Simulation summary

| compound | space group | method | result |
|---|---|---|---|
| A15 Nb3Pb | Pm-3n | revPBE | cell volume (8 atoms) 157.0 Å³ |
| Ti9CdTlB16 | P3m1 | r²SCAN | cell volume 265.4 Å³; number of atoms in the cell 27 |
| Ba2ZnZrS5 | Cmcm | r²SCAN | cell volume (36 atoms) 906.5 Å³ |
| MoSi2O5(PO4) | Ccc2 | r2SCAN+U | cell volume 1347 Å³; number of atoms in the cell 104; volume per atom 12.95 Å³ |
| Sc4HfTaCo6 | I4/mmm | SevenNet-0 (machine-learned potential) | cell volume 363.8 Å³; number of atoms in the cell 24 |
| fluorite-type tin(IV) oxide | Fm-3m | PET-MAD-S 1.6 (machine-learned potential) | cell volume 130.8 Å³; number of formula units Z 4 |
| BaMn2O4 | Pbcm | r2SCAN+rVV10 | cell volume (Z = 4) 363.2 Å³; volume per atom 12.97 Å³ |
| InGaPAs | R3m | LDA | cell volume (hexagonal axes) 285.7 Å³; number of formula units Z 3 |
| BaY2Te4 | I-42d | r2SCAN+rVV10 | cell volume 997.9 Å³; number of atoms in the cell 28; volume per atom 35.64 Å³ |
| magnesium metaniobate | Pbcn | HSE06 | cell volume 406.8 Å³; number of atoms in the cell 36; volume per atom 11.30 Å³ |
| ordered Mo1.5W0.5Sb3 | Cm | GGA-PBEsol | cell volume 413.5 Å³; number of atoms in the cell 20 |
| W2MoSi6 | C2/m | PET-OMat-S (machine-learned potential) | cell volume 245.6 Å³; number of atoms in the cell 18; volume per atom 13.64 Å³ |